| compound | space group | case | method | result |
|---|---|---|---|---|
| ordered CdS0.8Se0.2 | I4/m | under uniaxial strain of +2% in the [001] direction | HSE03 | strong optical absorption onset E_onset at 10 μm⁻¹ 2.971 eV; power reflection coefficient at 589 nm 26.09 %; optical constant n at 589 nm 3.088; Im(ñ) at 589 nm 0.008; optical constant n at 193 nm 1.604; Im(ñ) at 193 nm 1.965 |
| Tl2ThSnTe4 (thallium thorium tin telluride) | P2/m | - | r2SCAN+rVV10 shifted to the HSE06 gap | calculated energy difference ΔE (absorption onset minus band gap) 0.58 eV; energy at which direct absorption first reaches 10 per micrometre 2.07 eV; direct contribution to the absorption coefficient at 589 nm 13 per μm; limiting efficiency of a 0.5-micrometre-thick solar cell based on the direct absorption spectrum 19.7 % |
| Y4SnCSb | Cmcm | - | r²SCAN | ΔE_f -0.9 eV per atom |
| AsIn3P2(1 4 1) surface | Imm2 | - | r²SCAN | specific surface energy 0.8 J/m^2 |